Calculated properties

We ran r2SCAN on Sc2FeGe2 [Pbam] and found that its free-carrier plasma frequency is 2.49 eV, its root-mean-square Fermi velocity is 3.07 ×10⁵ m/s, its resistivity–mean free path product (ρλ) is 25.8 ×10⁻¹⁶ Ω m², its minimum plasma frequency is 2.35 eV, its highest plasma frequency ωp in any direction is 2.58 eV and its figure of merit ρλ along the optimal transport axis is 24.5 ×10⁻¹⁶ Ω m².